Simulation summary

[SevenNet-l3i5+D3(BJ) (machine-learned potential)] ZnHgSn₂O₆ (space group No. 146): lowest optical phonon at the zone centre (negative if imaginary) = 66.46 cm⁻¹
[DFT-HSE06] ScGaAl₂N₄ (space group No. 65), uniaxial strain ε = -1.5% along [100]: lowest optical phonon at the zone centre (negative if imaginary) = 197.7 cm⁻¹
[DFT-r2SCAN] AcRhH₆ (space group No. 166), under biaxial strain of -3% in the (0001) plane: lowest optical phonon at the zone centre (negative if imaginary) = 94.96 cm⁻¹
[DFT-r2SCAN] BaCF (space group No. 12), under biaxial strain of +2.4% in the (001) plane: lowest optical phonon at the zone centre (negative if imaginary) = 55.83 cm⁻¹, mean electronic relative permittivity = 2.753, long-wavelength refractive index (mean over directions) = 1.659
[DFT-PBEsol] YNi₂Ge (space group No. 194): lowest optical phonon at the zone centre (negative if imaginary) = 84.78 cm⁻¹, resistivity from phonons at 300 K (in the basal plane) = 12.86 μΩ cm, resistivity from phonons at 300 K (along c) = 29.68 μΩ cm, electron-phonon coupling constant λ = 0.381, electrons' mean free path at 300 K = 6.705 nm
[DFT-PBEsol] Mg4HgO5 (space group I4/m): lowest optical phonon at the zone centre (negative if imaginary) = 105.4 cm⁻¹
[DFT-PBEsol] W3MoC4 (space group P-6m2): lowest optical phonon at the zone centre (negative if imaginary) = 122.2 cm⁻¹
[DFT-PBEsol] MoTiSiGe₃ (space group No. 5): lowest optical phonon at the zone centre (negative if imaginary) = 115.4 cm⁻¹, electron-phonon coupling constant λ = 0.532, electrons' mean free path at 300 K = 4.249 nm
[DFT-PBEsol] Ag₂CdHfSe₂Te₂ (space group No. 42): lowest optical phonon at the zone centre (negative if imaginary) = 23.17 cm⁻¹
[EAM (force field)] WTa₃ (space group No. 65): lowest optical phonon at the zone centre (negative if imaginary) = 61.32 cm⁻¹
[DFT-PBEsol] BSi₂As (space group No. 122), under biaxial strain of -0.5% in the (100) plane: lowest optical phonon at the zone centre (negative if imaginary) = 143.0 cm⁻¹
[DFT-PBEsol] BaPtS (space group P63/mmc): lowest optical phonon at the zone centre (negative if imaginary) = 46.21 cm⁻¹
[DFT-PBEsol] Nb₃C₂As (space group No. 194): lowest optical phonon at the zone centre (negative if imaginary) = 79.41 cm⁻¹, resistivity from phonons at 300 K (in the basal plane) = 63.05 μΩ cm, resistivity from phonons at 300 K (along c) = 45.30 μΩ cm, electron-phonon coupling constant λ = 1.119, electrons' mean free path at 300 K = 2.093 nm
[DFT-PBEsol] Mn2Ga2Ge (space group P-3m1): lowest optical phonon at the zone centre (negative if imaginary) = 73.37 cm⁻¹
[DFT (LDA)] ordered In₀.₅Ga₀.₅Te (space group No. 156): lowest optical phonon at the zone centre (negative if imaginary) = 17.65 cm⁻¹
[rVV10] In₂Ga₂S₃Se (space group No. 8), under biaxial strain of +3% in the (100) plane: lowest optical phonon at the zone centre (negative if imaginary) = 50.78 cm⁻¹